First-principles data

Task: estimate the r²SCAN result for tetragonal Sc4TiNi5 (P4/mmm, No. 123).
Answer: energy above the convex hull 21 meV/atom, cohesive energy 4.85 eV/atom, D(EF) 0.78 per eV per atom, Sommerfeld constant without mass enhancement 18.3 mJ/(mol K²) and theoretical density 5.71 g/cm^3

Q: What does r2SCAN+rVV10 give for cubic Ho4Sb3 (I-43d, No. 220) (remark: 4f levels left out)?
A: The energy above the convex hull is 40 meV/atom, the D(EF) is 0.90 per eV per atom, the Sommerfeld constant without mass enhancement is 14.77 mJ/(mol K²), the theoretical density is 9.12 g/cm^3 and the ΔHf (incl. SOC) is -1.171 eV/atom.

Task: estimate the PBEsol+DMFT result for tetragonal RuPtCoNi5 (P4/mmm, No. 123).
Answer: Sommerfeld constant 62.376 mJ/(mol K²)

Q: What does r2SCAN, harmonic give for orthorhombic K2Au3 (Immm, No. 71)?
A: The r2SCAN vibrational entropy at 298 K is 243.5 J/(mol K), the maximum Γ-point phonon frequency ω_max (r²SCAN, no non-analytic term correction) is 153 cm⁻¹, the most negative vibrational frequency with the r2SCAN meta-GGA (0 if all frequencies are real) is 0 cm⁻¹, the softest optical mode frequency at the Γ point (r2SCAN, negative for an unstable mode) is 53 cm⁻¹, the first moment of the normalized r2SCAN phonon density of states is 90 cm⁻¹ and the zero-point energy EZP from r2SCAN phonons is 16.7 meV/atom.

Task: estimate the PET-OMAD-S (machine-learned potential) result for orthorhombic Ni3PdO4 (Fmmm, No. 69).
Answer: isotropically averaged linear thermal expansion coefficient (TEC) at 300 K 5.300 ppm/K, overall Grueneisen parameter (T = 300 K) 0.938, isobaric heat capacity at 300 K 148.72 J/(mol K) and S at 298.15 K 139.04 J/(mol K)

Q: What does r²SCAN give for tetragonal EuNi2SiP (I4mm, No. 107)?
A: The energy above the convex hull is 8 meV/atom, the cohesive energy is 4.77 eV/atom, the D(EF) is 0.71 per eV per atom, the Sommerfeld constant without mass enhancement is 8.30 mJ/(mol K²) and the theoretical density is 7.28 g/cm^3.

Q: What does r2SCAN+U give for tetragonal Sr2CoFeO6 (I4/mmm, No. 139)?
A: The energy above the convex hull is 32 meV/atom, the D(EF) is 0.12 per eV per atom, the Sommerfeld constant without mass enhancement is 2.7 mJ/(mol K²) and the theoretical density is 5.62 g/cm^3.

Task: estimate the r²SCAN result for monoclinic WCoNi4 (C2/m, No. 12).
Answer: energy above the convex hull 60 meV/atom, cohesive energy 5.21 eV/atom, D(EF) 0.61 per eV per atom, Sommerfeld constant without mass enhancement 8.64 mJ/(mol K²), theoretical density 11.67 g/cm^3 and ΔHf (incl. SOC) 0.011 eV/atom

Task: estimate the r²SCAN result for monoclinic BaIr2SnSb (P2_1/m, No. 11).
Answer: energy above the convex hull 76 meV/atom, cohesive energy 4.94 eV/atom, D(EF) 0.70 per eV per atom, Sommerfeld constant without mass enhancement 8.25 mJ/(mol K²), theoretical density 10.86 g/cm^3 and ΔHf (incl. SOC) -0.507 eV/atom

Task: estimate the r2SCAN+rVV10 result for orthorhombic Ca7Bi3N2 (Cmmm, No. 65).
Answer: energy above the convex hull 65 meV/atom, cohesive energy 3.86 eV/atom, D(EF) 0.35 per eV per atom, Sommerfeld constant without mass enhancement 9.8 mJ/(mol K²), theoretical density 5.25 g/cm^3 and ΔHf (incl. SOC) -1.132 eV/atom

Task: estimate the r²SCAN result for V6RhCu (Pm-3).
Answer: energy above the convex hull 34 meV/atom, cohesive energy 4.84 eV/atom, D(EF) 0.87 per eV per atom, Sommerfeld constant without mass enhancement 16.40 mJ/(mol K²) and theoretical density 7.50 g/cm^3

Q: What does r²SCAN give for MnPd8Pt2 (C2/m)?
A: The energy above the convex hull is 17 meV/atom, the cohesive energy is 4.46 eV/atom, the D(EF) is 1.12 per eV per atom, the Sommerfeld constant without mass enhancement is 29.0 mJ/(mol K²), the theoretical density is 13.09 g/cm^3 and the ΔHf (incl. SOC) is -0.158 eV/atom.

Q: What does PBEsol+DMFT give for ScCu7O12 (Im-3) (-1.5% biaxial strain in the (110) plane)?
A: The Sommerfeld constant is 25.64 mJ/(mol K²).

Q: What does PBEsol+DMFT give for the (001) surface of Ni2SnAs (Pmmn) (6.5 Å film)?
A: The Sommerfeld constant is 5.864 mJ/(mol K²).

Q: What does GGA-PBEsol give for rhombohedral Ca2AsI (R-3m, No. 166)?
A: The lowest zone-center optical phonon frequency (negative if imaginary) is 62.19 cm⁻¹, the isotropically averaged linear thermal expansion coefficient (TEC) at 300 K is 19.86 ppm/K, the in-plane (⊥ c) coefficient of linear thermal expansion at 300 K is 17.00 ppm/K, the c-axis coefficient of thermal expansion (CTE) at 300 K is 25.58 ppm/K, the overall Grueneisen parameter (T = 300 K) is 1.499 and the isobaric heat capacity at 300 K is 98.44 J/(mol K).

Q: What does r²SCAN give for tetragonal ordered W0.75Mo0.25 (P4/mmm, No. 123)?
A: The lowest zone-center optical phonon frequency (negative if imaginary) is 124.2 cm⁻¹, the isotropically averaged linear thermal expansion coefficient (TEC) at 300 K is 4.504 ppm/K, the in-plane (⊥ c) coefficient of linear thermal expansion at 300 K is 4.378 ppm/K, the c-axis coefficient of thermal expansion (CTE) at 300 K is 4.757 ppm/K, the overall Grueneisen parameter (T = 300 K) is 1.678 and the isobaric heat capacity at 300 K is 23.95 J/(mol K).